Calculated properties

Compound; Symmetry; System; Theory; Remark; Result
K₃I₂Br; Immm; -; r2SCAN+rVV10; -; ΔHf -1.78 eV/atom
V₆PtIn; Pm3̄; neutral antisite platinum on the indium sublattice (Pt_In), 32-atom cell, from the pure elements; mBEEF; doubtful: it includes the strain energy of another functional's geometry; formation energy E_f -2.58 eV
Ba₂Ti₂Fe₂As₄O(101); I4/mmm; terminated by As over Ti; r2SCAN; -; work function 4.64 eV
CaPdTe; P6₃/mmc; mobile holes (h⁺); r2SCAN+SOC; The undoped crystal's own electrons and holes change the coefficient by 10 μV/K or more up to 10¹⁸ per cm³ at 300 K, up to 10¹⁹ at 600 K and up to 10²⁰ at 900 K, and the second set's often at heavier doping and lower temperature too. Those values hang on the gap, and on giving electrons and holes the same relaxation time. r2SCAN usually makes a gap too narrow. HSE06 gives these bands a gap of 0.14 eV; "Seebeck coefficient at 900 K and a carrier concentration of 1e+18 cm⁻³ 54 uV/K; Seebeck coefficient at 900 K and a carrier concentration of 1e+19 cm⁻³ 80 uV/K; Seebeck coefficient at 900 K and a carrier concentration of 1e+20 cm⁻³ 128 uV/K"
LaYSb; I4/mmm; -; r2SCAN+rVV10; -; absorptive part ε2 of the interband dielectric function averaged from 800 to 2500 nm 19
TlBa₂YF₈; I4̄m2; -; r2SCAN; -; electron effective mass in the ab plane 0.95 m_0
InAg₂SnBi; C2/m; -; HISS; -; calculated band gap Eg 0.00 eV
La₃Rh₂Ge₄; C2/m; -; r2SCAN; -; "imaginary part of the dielectric constant due to interband transitions at 3 eV 13; imaginary part of the dielectric constant due to interband transitions at 5 eV 8.9"
NiRhPt; Cm; -; r2SCAN; -; "fractional change in magnetic moment per fractional change in volume 2.32; bulk modulus B 235 GPa"
Ge₂TiSe₂Te₂; C2/m; -; rev-vdW-DF2; doubtful: the cell's symmetry or starting geometry may have kept it from a lower structure; ΔHf -0.29 eV/atom
BeO; P4₂/mnm; -2% uniaxial strain along [110]; PET-MAD-S 1.6 (machine-learned potential); -; lowest zone-centre optic mode frequency (negative when imaginary) 175.0 cm⁻¹
Ti5AgZn4; P4/mmm; -; r2SCAN; -; "number of electrons in occupied 3d states per Ti atom 3.1; normalized first moment of the occupied Ti 3d projected density of states about EF -1.40 eV; number of electrons in occupied 4d states per Ag atom 9.7; normalized first moment of the occupied Ag 4d projected density of states about EF -5.32 eV; number of electrons in occupied 3d states per Zn atom 9.9; normalized first moment of the occupied Zn 3d projected density of states about EF -7.19 eV"